First-principles data

Task: estimate the PET-OMAD-S (machine-learned potential) result for magnesium indium telluride (Ama2).
Answer: volume 34 Å³ per atom

Q: What does r2SCAN meta-GGA give for Fe₈CoB glass (remark: a learned potential made the glass)?
A: The density is 7.61 g/cm³.

Task: estimate the HSE06 + spin-orbit coupling result for conduction-band electrons in cubic carnegieite AlNaSiO₄.
Answer: Seebeck coefficient at 600 K (doping 1e+18 per cm³) -497 μV/K, Seebeck coefficient at 600 K (doping 1e+19 per cm³) -302 μV/K and Seebeck coefficient at 600 K (doping 1e+20 per cm³) -127 μV/K

Task: estimate the r2SCAN meta-GGA result for Pd₂CoLa₆ (P2₁/c).
Answer: bulk modulus 34 GPa